Computed values

HSE06 gives electrons trapped by the film itself in non-crystalline AlHfO (atomic ratio Al:Hf:O = 25:12.5:62.5) (mean over sites) (remark: this method failed its lab check; a learned potential made the glass) a (0/-1) CTL above the VBM of 5.22 eV, a (0/-1) CTL below the CBM of 0.51 eV, a (-1/-2) CTL above the VBM of 5.24 eV, a (-1/-2) CTL below the CBM of 0.49 eV, a (0/-2) CTL above the VBM of 5.23 eV and a (0/-2) CTL below the CBM of 0.50 eV.
DD-RSH-CAM predicts that a native O interstitial in alpha-divanadium pentoxide (remark: further charges may be stable) has a (0/-2) CTL above the VBM of 3.68 eV and a (0/-2) CTL below the CBM of 1.03 eV.
r²SCAN with HSE06 band edges gives a Cl substitutional on O in Ag6SiO4(SeO4) (I4_1/amd) (site 16h at 0 0.06 0.82) (remark: further charges may be stable) a (+1/0) CTL above the VBM of 0.65 eV and a (+1/0) CTL below the CBM of 0.16 eV.
HSE06 gives B on Si's site in Ga2SiS (I-42d) a (0/-1) CTL above the VBM of 0.04 eV and a (0/-1) CTL below the CBM of 2.07 eV.